Simulation summary

HfS2Sn (space group P63/mmc, #194) by r2SCAN+rVV10 (remark: the magnetic order is undecided) -> largest atomic moment 0.23 μB, magnetisation 0.08 T, size of the spin polarisation at Fermi level 48 %, lead of parallel spins over the best other order 3 meV per magnetic atom